First-principles data

r2SCAN run on MgPdGa5 (P4/mmm, no. 123) finished: elastic stiffness constant C11 = 114 GPa, elastic stiffness constant C12 = 43.4 GPa, elastic stiffness constant C13 = 73.7 GPa, elastic stiffness constant C33 = 85.7 GPa, elastic stiffness constant C44 = 21.4 GPa, elastic stiffness constant C66 = 8.2 GPa
r²SCAN+rVV10 run on Y4GaTe2Se (P2/m, no. 10) finished: elastic stiffness constant C44 = 56.1 GPa, elastic stiffness constant C55 = 55.4 GPa, elastic stiffness constant C66 = 43.1 GPa, elastic stiffness constant C15 = -18.8 GPa, elastic stiffness constant C25 = 19.8 GPa, elastic stiffness constant C35 = 0.2 GPa